Formula, Symmetry, Case, Theory, Remark, Result
BaMgPt2Zn, No. 119, "neutral Mg vacancy, 25-atom simulation cell, with respect to the elemental phases", DFT-HSE06, doubtful: it includes the strain energy of another functional's geometry, ΔE_f 1.84 eV
Cu2NiAl3, No. 123, -, DFT (LDA), -, mean density of states in a window of roughly ±0.2 eV centred on E_F 0.205 states/eV per atom
Ge7S3SeTe3, No. 1, "neutral Se vacancy, 70-atom simulation cell, with respect to the elemental phases", DFT-r2SCAN, doubtful: it includes the strain energy of another functional's geometry, ΔE_f 1.13 eV
Cd2HgZnSe3S, No. 25, (001) in-plane biaxial strain of -2.4%, DFT-PBEsol, without LO-TO splitting, ω_max(Γ) 274 1/cm
NiPt2Sn4, No. 12, -, DFT-r2SCAN, -, heat of formation -0.38 eV atom⁻¹
Y4AgZn, No. 123, -, WC, -, mean density of states in a window of roughly ±0.2 eV centred on E_F 1.405 states/eV per atom
Mn2Fe3Ga3, No. 47, -, DFT-r2SCAN, -, volume per atom 12.9 Å³ per atom
Zn2TiMoN4, No. 186, -, DFT-r2SCAN, -, density 6.53 g/cc; decomposition energy ΔE_d (compound minus competing phases) 85 meV per atom; cohesive energy per atom 4.75 eV atom⁻¹